{"compound": "orthorhombic NaAu₃ZrTe₄", "space_group": "Ima2, #46", "method": "Hartree-Fock", "remark": "doubtful: it includes the strain energy of another functional's geometry", "E − E(P-43m ordering) [meV/atom]": 164.9}